DFT results

We ran DD-RSH-CAM on a W interstitial defect (W_i) in 4H-SiC and found that its emission width at 300 K (electron capture at charge +2) is 0.47 eV.
When a vacancy on the Se sublattice (V_Se) in Ag2SnSeS2 [Cmc2_1] is calculated with r²SCAN+rVV10 with HSE06 band edges (remark: further charges may be stable), the emission width at 300 K (hole capture at charge -1) is 0.21 eV.
When a vacancy on the Ca sublattice (V_Ca) in K2Ca6Si4O15 [P2/c] (2e site (0, 0.7, 0.25)) is calculated with r²SCAN with HSE06 band edges (remark: further charges may be stable), the emission width at 300 K (electron capture at charge -1) is 0.78 eV.
We ran r²SCAN with HSE06 band edges on a vacancy on the O sublattice (V_O) in BaLa2O4 [Fd-3m] (remark: further charges may be stable) and found that its emission width at 300 K (hole capture at charge +1) is 0.47 eV.
When interstitial F in LiAsF6 [R-3] is calculated with r²SCAN with HSE06 band edges, the emission width at 300 K (hole capture at charge -1) is 0.89 eV.
We ran r²SCAN with HSE06 band edges on Be substituting for B (Be_B) in CaB4S7 [Pmn2_1] (Wyckoff position 4b at (0.25, 0.17, 0.39)) (remark: further charges may be stable) and found that its emission width at 300 K (electron capture at charge 0) is 0.46 eV.
We ran DFT-HSE06 on Si vacancy in beta-Si3N4 [P63/m] and found that its emission width at 300 K (electron capture at charge -3) is 0.68 eV.
We ran r²SCAN+rVV10 with HSE06 band edges on F substituting for O (F_O) in ScOCl [Pmmn] (remark: further charges may be stable) and found that its emission width at 300 K (hole capture at charge 0) is 0.57 eV.
We ran r²SCAN with HSE06 band edges on As substituting for Al (As_Al) in Al7BN8 [Cm] (Wyckoff position 4b at (0.34, 0.24, 0.17)) (remark: further charges may be stable) and found that its emission width at 300 K (hole capture at charge 0) is 0.67 eV.
When Sn substituting for In (Sn_In) in AgBi2InS5 [Cmc2_1] is calculated with r²SCAN with HSE06 band edges, the emission width at 300 K (hole capture at charge -1) is 0.34 eV.
When F substituting for Se (F_Se) in orthorhombic LiInSe2 (4a position with (x, y, z) = (0.08, 0.12, 0.37)) is calculated with r²SCAN+rVV10 with HSE06 band edges, the emission width at 300 K (hole capture at charge -1) is 0.48 eV.
When C on O's site in delafossite CuAlO2 [R-3m] is calculated with r²SCAN with HSE06 band edges, the emission width at 300 K (hole capture at charge -1) is 0.49 eV.